CuNiGe3O8 in Cm, -0.75% biaxial strain in the (100) plane / PET-OMat-S (machine-learned potential) / lowest optical phonon at the zone centre (negative if imaginary) 137.2 cm⁻¹
TiRhCu2 in I4/mmm / r2SCAN meta-GGA (remark: doubtful: differences from other cells or methods may come from unequal k-meshes, smearings or other settings) / lowest optical phonon at the zone centre (negative if imaginary) 160.9 cm⁻¹
Hf₃S₄Te₂ in P3m1 / r2SCAN+D3(BJ) / lowest optical phonon at the zone centre (negative if imaginary) 17.11 cm⁻¹
Zn₅Au in P-62m, at 2.5 GPa / HSE06 hybrid DFT / lowest optical phonon at the zone centre (negative if imaginary) 91.54 cm⁻¹